Calculated properties

r²SCAN+rVV10 run on glassy Si0.56Ca0.44O1.174N0.258 (remark: a learned potential made the glass) finished: average Z*(Ca) = 2.37 e, average Z*(N) = -2.16 e, average Z*(O) = -1.87 e, average Z*(Si) = 3.04 e
r²SCAN run on CsPrP4O12 [P21, monoclinic] finished: 5p-projected electron count per Cs site in the occupied bands = 6.0, centre of gravity of the occupied Cs 5p states with respect to the top of the valence band = -5.59 eV, 5d-projected electron count per Pr site in the occupied bands = 1.1, centre of gravity of the occupied Pr 5d states with respect to the top of the valence band = -3.45 eV, 3p-projected electron count per P site in the occupied bands = 1.1, centre of gravity of the occupied P 3p states with respect to the top of the valence band = -5.45 eV
r²SCAN run on SrPd2In [P63/mmc, hexagonal] finished: volume = 24 A^3/atom
r²SCAN run on CoNi5Ir2 [Pbam, orthorhombic] finished: calculated band gap in the presence of spin-orbit coupling = 0.00 eV